Simulation summary

crystal & symmetry & case & functional & remark & result \\
\hline
monoclinic Cu4LiAl & C2/m & - & HISS & doubtful: it relaxed to a cell whose proportions differ from the given one's by over 8% & N(E) within ~0.2 eV of E_F 0.224 states/eV per atom \\
Ti6PtTe2 & P-62m & - & PBEsol+SOC & - & N(E) within ~0.2 eV of E_F 0.751 states/eV per atom \\
orthorhombic Si2CGe & Pmn21 & uniaxial strain ε = +1.2% along [010] & GFN1-xTB (tight binding) & - & N(E) within ~0.2 eV of E_F 0.091 states/eV per atom; E_strain 1.509 meV per atom; uniaxial normal stress (compression negative) 2.248 GPa \\
hexagonal UFeGa & P-62m & uniaxial strain ε = +2.4% along [0001] & PBEsol+SOC & doubtful & N(E) within ~0.2 eV of E_F 1.750 states/eV per atom; maximum spin magnetic moment on a single atom 0.566 μ_B; maximum absolute local orbital moment 0.507 μ_B \\
hexagonal Mo2BSi & P63/mmc & - & r2SCAN+SOC & - & N(E) within ~0.2 eV of E_F 0.435 states/eV per atom \\
Mg2PdAu6 & C2/m & - & vdW-DF3-opt1 & - & N(E) within ~0.2 eV of E_F 0.283 states/eV per atom \\
tetragonal Nb2VRh & P4/mmm & - & HSE06 & - & N(E) within ~0.2 eV of E_F 0.604 states/eV per atom; average v_F 3.709 10⁵ m/s \\
Sc2NiAg & Fm-3m & - & SCAN & - & N(E) within ~0.2 eV of E_F 0.710 states/eV per atom; average v_F 5.271 10⁵ m/s \\
Au7Al3 & C2/m & - & r²SCAN & doubtful: this method may have relaxed the cell to another structure than the given one & N(E) within ~0.2 eV of E_F 0.229 states/eV per atom \\
triclinic Cu4ZnSn & P-1 & - & SOGGA11 & - & N(E) within ~0.2 eV of E_F 0.255 states/eV per atom \\
tetragonal RhCo2Ni(110) & P4mm & 5.4 Å thick film & HSE06 & doubtful: the cells may be in different spin or electronic states, so their differences needn't come from the stated change & N(E) within ~0.2 eV of E_F 0.254 states/eV per atom; degree of spin polarisation around E_F 5.32 %; maximum spin magnetic moment on a single atom 2.252 μ_B \\
TiMo2TaSi4 & Pmm2 & - & MS1 & - & N(E) within ~0.2 eV of E_F 0.444 states/eV per atom \\
VIrCo & P63/mmc & -1.5% biaxial strain in the (0001) plane & HSE06 & - & N(E) within ~0.2 eV of E_F 0.440 states/eV per atom; E_strain 11.55 meV per atom; mean biaxial stress (tension positive) -10.52 GPa \\
Pd2Pb & P63/mmc & - & HSE06 & - & N(E) within ~0.2 eV of E_F 0.361 states/eV per atom \\
cubic Ba3GaO & Pm-3m & at the lattice parameters of Ca3GaO & r²SCAN & - & N(E) within ~0.2 eV of E_F 0.720 states/eV per atom; direction-averaged Drude plasma frequency 4.778 eV; direction-averaged resistivity scaling figure of merit (ρ_0λ) 12.00 10⁻¹⁶ Ω m² \\
B2 CaCd & - & - & rVV10 & - & N(E) within ~0.2 eV of E_F 0.672 states/eV per atom; average v_F 6.772 10⁵ m/s \\